Compound; Symmetry; System; Functional; Result
YCuO3; Pnma; 600 K; DFT (r2SCAN); "median group velocity v_g of the heat carriers in the direction of maximum thermal conductivity 2.7 km s⁻¹; median lifetime of heat-carrying phonons along the direction of highest thermal conductivity 2.9 ps"
CaO3; Aea2; 300 K; DFT (r2SCAN); median heat-carrier speed 3.1 km s⁻¹